Compound & Symmetry & Theory & Result \\
\hline
Ti$_2$Zn$_5$Si & Pbam, #55 & r2SCAN meta-GGA & V$_{zz}$(Ti) 0.86 ×10²¹ V/m²; electric field gradient asymmetry η at the titanium nucleus 0.21; magnitude of e²qQ/h at the Ti site 5.12 MHz; max. NQR freq. (Ti) 1.09 MHz; V$_{zz}$(Si) 6.22 ×10²¹ V/m²; electric field gradient asymmetry η at the silicon nucleus 0.13 \\
Cs$_2$IF$_7$ & C2/c, #15 & r2SCAN meta-GGA & V$_{zz}$(Cs) 2.34 ×10²¹ V/m²; electric field gradient asymmetry η at the cesium nucleus 0.77; magnitude of e²qQ/h at the Cs site 0.194 MHz; max. NQR freq. (Cs) 0.039 MHz; V$_{zz}$(I) -7.70 ×10²¹ V/m²; electric field gradient asymmetry η at the iodine nucleus 0.60 \\
RbZnScCl$_6$ & P$\bar{3}$1c, #163 & r2SCAN+rVV10 & V$_{zz}$(Rb) -3.18 ×10²¹ V/m²; electric field gradient asymmetry η at the rubidium nucleus 0.00; magnitude of e²qQ/h at the Rb site 10.3 MHz; max. NQR freq. (Rb) 5.13 MHz; V$_{zz}$(Zn) -0.24 ×10²¹ V/m²; electric field gradient asymmetry η at the zinc nucleus 0.00 \\
Ti$_6$GaC$_3$ & P2$_1$/m, #11 & r2SCAN meta-GGA & V$_{zz}$(Ga) 9.42 ×10²¹ V/m²; electric field gradient asymmetry η at the gallium nucleus 0.82; magnitude of e²qQ/h at the Ga site 39.0 MHz; max. NQR freq. (Ga) 21.6 MHz \\
W$_2$RhPt$_2$ & C2/m, #12 & r2SCAN meta-GGA & V$_{zz}$(W) 8.48 ×10²¹ V/m²; V$_{zz}$(Rh) 1.04 ×10²¹ V/m²; electric field gradient asymmetry η at the rhodium nucleus 0.59 \\
V2CoIr & P4/mmm & r2SCAN meta-GGA & V$_{zz}$(V) -1.51 ×10²¹ V/m²; electric field gradient asymmetry η at the vanadium nucleus 0.88; magnitude of e²qQ/h at the V site 1.89 MHz; max. NQR freq. (V) 0.372 MHz; V$_{zz}$(Co) 2.39 ×10²¹ V/m²; electric field gradient asymmetry η at the cobalt nucleus 0.00 \\
Rb$_4$NaMn$_3$Br$_{12}$ & Im$\bar{3}$m, #229 & r2SCAN+U+rVV10 & V$_{zz}$(Rb) -0.14 ×10²¹ V/m²; electric field gradient asymmetry η at the rubidium nucleus 0.00; magnitude of e²qQ/h at the Rb site 0.467 MHz; max. NQR freq. (Rb) 0.233 MHz; V$_{zz}$(Na) 0.00 ×10²¹ V/m²; V$_{zz}$(Mn) -3.55 ×10²¹ V/m² \\
C$_{10}$H$_9$CuN$_3$O$_6$PV & P$\bar{1}$, #2 & r2SCAN+rVV10 & V$_{zz}$(Cu) -14.3 ×10²¹ V/m²; electric field gradient asymmetry η at the copper nucleus 0.88; magnitude of e²qQ/h at the Cu site 76.0 MHz; max. NQR freq. (Cu) 42.7 MHz; V$_{zz}$(V) -4.63 ×10²¹ V/m²; electric field gradient asymmetry η at the vanadium nucleus 0.63 \\